BaMgPt2In (space group I-4m2) by r2SCAN -> ωp 4.69 eV, rms Fermi velocity ⟨v_F²⟩^(1/2) 6.58 ×10⁵ m/s, resistivity–mean free path product (ρλ) 15.4 ×10⁻¹⁶ Ω m², ωp,min 4.61 eV, maximum plasma frequency 4.74 eV, resistivity scaling figure of merit ρλ for the best axis 14.4 ×10⁻¹⁶ Ω m²
Sc2InB2 (space group Cmmm) by r2SCAN -> ωp 4.15 eV, rms Fermi velocity ⟨v_F²⟩^(1/2) 5.27 ×10⁵ m/s, resistivity–mean free path product (ρλ) 16.6 ×10⁻¹⁶ Ω m², ωp,min 3.41 eV, maximum plasma frequency 5.04 eV, resistivity scaling figure of merit ρλ for the best axis 11.5 ×10⁻¹⁶ Ω m²